Simulation summary

Task: estimate the r2SCAN+U result for Fr2SrV4O12 [No. 123] (at 300 K).
Answer: cubic forces at classical thermal displacements percent of harmonic 15

Q: What does r2SCAN meta-GGA give for B2 YbAu?
A: The interband ε2 (3 eV) is 10 and the interband ε2 (5 eV) is 3.9.

Q: What does r2SCAN meta-GGA give for Sr4RhAg3 [No. 25]?
A: The resistivity times mean free path along worst axis is 39.2 ×10⁻¹⁶ Ω m².

Q: What does G₀W₀@r2SCAN give for scheelite-type calcium molybdenum oxide (gap: G0W0)?
A: The calculated least direct gap by G0W0, before the exciton is 5.67 eV.

Task: estimate the r2SCAN meta-GGA result for Sr2CuGa7 [No. 115].
Answer: electron phonon coupling lambda 0.62, three lowest branches share of lambda 36 %, superconducting temperature 1.4 K, superconducting temperature anisotropic 1.4 K, superconducting temperature by McMillan's formula 1.7 K and superconducting temperature by Allen and Dynes formula 1.8 K

Q: What does r2SCAN with HSE06 band edges give for v_O in paralstonite barium calcium carbonate (site 6g at 0.19 0.51 0.64, in the growth that favours it most) (remark: further charges may be stable)?
A: The formation energy with Fermi level at valence band top (charge +2) is -2.02 eV, the formation energy with Fermi level at valence band top (charge +1) is -0.40 eV and the formation energy with Fermi level at valence band top (charge 0) is 1.96 eV.

Q: What does r2SCAN meta-GGA give for SrPtRhO6 [No. 149]?
A: The shear modulus is 40.9 GPa, the Young's modulus is 108 GPa, the Poisson ratio is 0.32, the density is 6.37 g/cm³, the hydrostatic bulk modulus is 94.1 GPa and the universal anisotropy index is 0.76.

Q: What does r2SCAN meta-GGA give for YPb3 [No. 221]?
A: The absorption of a small sphere in water (400 to 700 nm) is 13 μm²/μm³ and the absorption of a small sphere in water (700 to 1350 nm) is 2.8 μm²/μm³.

Q: What does r2SCAN+rVV10 give for CsTlCeBr6 [P-31c]?
A: The electron density of states mass is 34 m_e, the effective density of conduction states at 300 K is 5.1e+21 per cm³, the distance to the next conduction band is 0.00 eV, the hole mass is 16 m_e, the hole density of states mass is 18 m_e and the effective density of valence states at 300 K is 1.9e+21 per cm³.

Q: What does DFT (PBEsol) give for HfPtGa [No. 187]?
A: The density of states within about 0.2 eV of the Fermi level is 0.540 states/eV per atom and the mean Fermi velocity is 4.905 10⁵ m/s.

Task: estimate the r2SCAN meta-GGA result for CGe2Si5 [P3m1] (remark: without LO-TO splitting).
Answer: highest zone-center phonon 636 cm⁻¹

Task: estimate the DFT (PBEsol) result for Sn5GeC4 [No. 8].
Answer: density of states within about 0.2 eV of the Fermi level 0.212 states/eV per atom